First-principles data

Calculations on orthorhombic MgZnSe₂ (Pmc2₁) with r²SCAN+rVV10 yield a Ps of 54.6 μC cm⁻², an upper-bound estimate of the polarization reversal barrier Eb of 123 meV per atom, an upper bound to the double-well depth of the polar distortion of 123 meV per atom, an intrinsic coercive field Ec (upper bound) of 30.7 MV/cm and an energy of the nonpolar reference structure relative to the polar phase of 123 meV per atom.

With DFT-r2SCAN, we obtain for rhombohedral AgIn₂SbO₆ (R3) a Ps of 92.4 μC cm⁻², an upper-bound estimate of the polarization reversal barrier Eb of 197 meV per atom, an upper bound to the double-well depth of the polar distortion of 64.9 meV per atom, an intrinsic coercive field Ec (upper bound) of 101 MV/cm and an energy of the nonpolar reference structure relative to the polar phase of 64.9 meV per atom.